First-principles data

Compound & Space group & Functional & Remark & Result \\
\hline
triclinic NaMoSe2 & P-1 & HSE06+D3 & - & cell volume 296.5 Å³; number of atoms in the cell 16 \\
orthorhombic Ca5TeSe4 & Immm & DFT-PBEsol & - & unit cell volume 528.9 Å³; number of formula units Z 2 \\
RhSi4P4 & P1 & DFT (r2SCAN) & - & unit cell volume (9 atoms) 152.7 Å³ \\
monoclinic C2H2N4O12 & P2_1/c & rVV10 & - & cell volume V (40 atoms) 450.2 Å³ \\
orthorhombic NiSi & Pmmn & PET-MAD-S 1.6 (machine-learned potential) & - & unit-cell volume (Z = 2) 45.39 Å³ \\
tetragonal NaBaAlWO6 & P4/nmm & DFT (r2SCAN) & - & volume of the conventional unit cell (20 atoms) 231.8 Å³; volume per atom 11.59 Å³ \\
Mg3AlSn4 & Pmmm & DFT (r2SCAN) & - & unit-cell volume (Z = 1) 184.2 Å³; volume per atom 23.03 Å³ \\
triclinic TiGe6NbMoF24 & P-1 & r2SCAN+U+rVV10 & - & unit cell volume (66 atoms) 955.0 Å³ \\
trigonal Nb4CN3 & P3m1 & DFT-PBE & - & cell volume 107.3 Å³; number of formula units Z 1 \\
rhombohedral PdAuAgBi & R-3m & DFT-PBE & - & conventional cell volume (hexagonal axes) 475.2 Å³; number of formula units Z 6 \\
Pd & - & optB88-vdW & - & volume of the unit cell (4 atoms) 61.24 Å³; volume per atom 15.31 Å³ \\
tetragonal Sc5RuPd4 & P4/mmm & HISS & - & unit cell volume (Z = 1) 176.2 Å³; volume per atom 17.62 Å³ \\
monoclinic Sr2ScTaS6 & P2_1/c & DFT (r2SCAN) & - & cell volume 453.6 Å³; number of atoms in the cell 20; volume per atom 22.68 Å³ \\
rhombohedral Na2Sn(OH)6 & R-3 & r2SCAN+rVV10 & - & cell volume (hexagonal axes, Z = 3) 416.2 Å³; volume per atom 9.250 Å³ \\
tetragonal SrCaRu2Ge2 & P4mm & PET-OMAD-S (machine-learned potential) & - & cell volume 127.8 Å³; number of atoms in the cell 6 \\
orthorhombic TaMoCo3Al3 & Pmm2 & SevenNet-0 (machine-learned potential) & - & cell volume 109.9 Å³; number of formula units Z 1 \\
LTO La2CuO4 & - & r2SCAN+U & - & volume of the unit cell 383.0 Å³; number of formula units Z 4; volume per atom 13.68 Å³ \\
rhombohedral NaTbSe2 & R-3m & DFT-PBEsol & - & unit cell volume (hexagonal axes) 302.0 Å³; number of atoms in the cell 12; volume per atom 25.17 Å³ \\
rhombohedral Rb4CaPu3O8 & R-3m & DFT (r2SCAN) & - & volume of the conventional unit cell (hexagonal axes, 48 atoms) 863.5 Å³ \\
cubic Mn3(AsO4)2 & P4_332 & hybrid DFT (HSE06) & - & conventional cell volume 616.2 Å³; number of atoms in the cell 52; volume per atom 11.85 Å³ \\
cubic InN & F-43m & DFT-PBEsol & - & volume of the unit cell (Z = 4) 124.2 Å³; volume per atom 15.52 Å³ \\
Hf2RuPdP2 & I-42d & DFT (r2SCAN) & - & cell volume V (Z = 4) 421.8 Å³ \\
tetragonal Ta2Te5 & I4/mmm & MACE-MPA-0 (machine-learned potential) & - & unit cell volume (Z = 2) 708.3 Å³ \\
hexagonal HfLi2 & P6/mmm & DFT (r2SCAN) & - & unit cell volume 56.53 Å³; number of atoms in the cell 3 \\
tetragonal Cs2Rb2Mg4Sb3As & I4mm & PET-OMAD-S (machine-learned potential) & - & volume of the unit cell 792.8 Å³; number of atoms in the cell 24 \\
tetragonal RuNi8 & I4/mmm & MACE-MPA-0 (machine-learned potential) & - & unit cell volume (18 atoms) 203.9 Å³ \\
trigonal CsKBiF6 & P3m1 & DFT (LDA) & doubtful: it relaxed to a cell whose proportions differ from the given one's by over 8% & unit cell volume (Z = 1) 148.1 Å³ \\
B2 ScMg & Pm-3m & SCAN & - & unit cell volume (Z = 1) 46.37 Å³ \\
K2Ag4S3 & C2/m & PET-OMAD-S (machine-learned potential) & - & unit cell volume (Z = 4) 791.5 Å³ \\
tetragonal MgTaPdAu & P4mm & SCAN+rVV10 & - & unit cell volume (4 atoms) 64.06 Å³; volume per atom 16.01 Å³ \\
rock-salt GaAs & Fm-3m & DFT-PBE & - & unit-cell volume (Z = 4) 157.3 Å³ \\
tetragonal SrCaHfIrO6 & I-4 & DFT-PBEsol & - & cell volume 248.9 Å³; number of formula units Z 2 \\